First-principles data

1. trinickel boride (Pnma, #62), chlorine at an interstitial site (Clᵢ): DFT (r2SCAN) (remark: with one B atom pushed out of its site, with the framework broken) binding energy of one added Cl atom -3.55 eV